Calculated properties

According to LAK, Ruddlesden-Popper strontium orthotitanate in I4/mmm has an enthalpy of formation of -3.34 eV/atom. Experimentally, Sr2TiO4 (I4/mmm) has a formation enthalpy of -2287.8 kJ/mol (tetragonal, 298 K).

According to r2SCAN+rVV10, the (010) surface plane of orthorhombic LiBiSnTe₃ in Imm2 has a workfunction of 4.58 eV.

At the a learned potential level, amorphous As16Sb13S59.6Te11.4 (remark: the network and its density may be an artifact of the potential) shows a density ρ of 3.660 g/cm³ and an atomic density (N) of 35.876 atoms/nm³.

According to r2SCAN+rVV10, tetragonal BaGe₂As₂ in P4₂mc (T = 600 K) has a κph ∥ a of 0.90 W/(m·K), a κph ∥ b of 0.90 W/(m·K) and a LTC along the c-axis of 0.90 W/(m·K).

According to r2SCAN, rhombohedral Hf₃Zr₃NbN₈ in R-3m has a 2p orbital population per N atom (occupied states) of 4.1 and a centroid of the occupied N 2p PDOS (EF = 0) of -4.94 eV.

At the r2SCAN level, LaFeGa in C2/m shows a dNN(Fe–Fe) of 2.47 Å, a NN Fe–Ga separation of 2.49 Å and a NN La–Fe separation of 2.74 Å.

At the LDA level, tetragonal Mn₂AlGe in I4mm (remark: without LO-TO splitting) shows an ω_max(Γ) of 444 cm⁻¹.

According to r2SCAN+rVV10, amorphous Hf62Sr38 oxynitride with 20% N (remark: a learned potential made the glass) has a 300 K min. thermal conductivity (Cahill-Pohl) of 0.75 W/(m·K), a Cahill-Pohl lower limit to the thermal conductivity at high T of 0.81 W/(m·K), a longitudinal sound velocity of 4.32 km/s and a shear wave velocity of 2.28 km/s.

At the r2SCAN with HSE06 band edges level, interstitial O (Oᵢ) in monoclinic Pr₂(HPO₃)₃·H₂O in P2₁/c shows a ZPL (h⁺ capture at q = -2) of 4.05 eV, a relaxation energy for hole capture in charge state -2 of 1.76 eV, an emission maximum assuming radiative hole capture by a center of charge -2 of 2.30 eV and an emission FWHM at room temperature for hole capture in charge state -2 of 0.81 eV.

According to r2SCAN, orthorhombic Mg₂Ag₅Zn in Pbam has a real part of the relative permittivity at 633 nm of -13 and an optical dielectric constant (imaginary part, 633 nm) of 7.9.

At the r2SCAN level, Ir incorporated on the Al site (IrAl) in amorphous Al–O (40 at.% Al and 60 at.% O) (Δμ_Ir = Δμ_Al = 0 (each vs its fcc crystal), EF − E_VBM = 0, site average) (remark: the same calculation in HSE06 failed its lab check; a learned potential made the glass) shows a defect formation energy E_f in the +2 charge state of 7.07 eV, a defect formation energy E_f in the +1 charge state of 7.18 eV, a defect formation energy E_f in the 0 charge state of 8.51 eV, a defect formation energy E_f in the -1 charge state of 11.28 eV and a defect formation energy E_f in the -2 charge state of 14.61 eV.

According to HSE06, tetragonal SrCa₂Ga in P4/mmm has a density of states within about 0.2 eV of the Fermi energy of 0.657 states/eV per atom.

At the HSE06 level, triclinic C₁₇H₁₈N₂O₃ in P-1 shows a calculated minimum vertical gap between the valence and conduction bands of 3.32 eV and a calculated SOC-corrected band gap of 3.23 eV.

According to r2SCAN+rVV10, triclinic C₂₄H₃₀Dy₂O₁₈P₆ in P-1 has a bulk modulus K of 19 GPa.

At the r2SCAN with HSE06 band edges level, O on F's site in BaZnF4 in Cmc21 (site 4a at 0 0.47 0.36) shows a (+/0) CTL above the VBM of 1.40 eV, a (+/0) CTL below the CBM of 5.74 eV, a (0/-) CTL above the VBM of 2.77 eV and a (0/-) CTL below the CBM of 4.37 eV.

At the vdW-DF3-opt1 level, the (100) surface plane of orthorhombic CuBiS₂ in Fdd2 (7.6 Å thick) shows a valence band maximum below the vacuum level of 4.41 eV.

At the r2SCAN with spin–orbit coupling level, conduction electrons in hexagonal YbZnSn in P6₃mc (remark: The undoped crystal's own electrons and holes change the coefficient by 10 μV/K or more up to 10²¹ per cm³ at 300 K, up to 10²¹ at 600 K and up to 10²¹ at 900 K, and the second set's often at heavier doping and lower temperature too. Those values hang on the overlap, and on giving electrons and holes the same relaxation time. r2SCAN can close a real gap) shows a (S²σ/τ)_max at room temperature of 27 ×10¹⁰ W/(m K² s), a (S²σ/τ)_max at T = 600 K of 57 ×10¹⁰ W/(m K² s) and a (S²σ/τ)_max at T = 900 K of 75 ×10¹⁰ W/(m K² s).

According to r2SCAN, Fe-57 Moessbauer spectrometry of orthorhombic PaFeSi₂ in Pnma has a Fe isomer shift relative to α-Fe of 0.09 mm/s, a ΔEQ(Fe) of -0.72 mm/s and an electric field gradient (EFG) Vzz at iron nuclei of -4.07 ×10²¹ V/m².

According to r2SCAN, Cs3AgCa2F9 in C2/m has an electron DOS effective mass of 13 m_e, an effective density of states for electrons at room temperature of 1.2e+21 cm^-3, an energy distance to the next-lowest conduction band with the same spin orientation of 4.82 eV, an energy distance to the bottom of the conduction band of opposite spin of 4.77 eV, a mh* of 44 m_e and a hole density-of-states effective mass of 14 m_e.

At the r2SCAN level, monoclinic Mg₂Rh₂Ga₃ in C2/m shows a second-order elastic constant C46 of 6.2 GPa.

According to r2SCAN, MgNi4Al8 in I4/mmm has a 3d orbital population per Ni atom (occupied states) of 8.9, a centroid of the occupied Ni 3d PDOS (EF = 0) of -2.51 eV, a 3p orbital population per Al atom (occupied states) of 2.4 and a centroid of the occupied Al 3p PDOS (EF = 0) of -4.22 eV.

According to HSE06, NiRuS4 in P21/c has a calculated minimum vertical gap between the valence and conduction bands of 1.82 eV.

According to r2SCAN+rVV10, Mg4HgO5 in R-3m has a density ρ of 5.91 g/cm³, a formation energy with respect to competing phases of 22 meV per atom and a cohesion energy of 4.71 eV/atom.

According to r2SCAN, cubic Ra₂YbRuO₆ in Fm-3m has a total magnetic moment per atom of 0.00 μB/atom.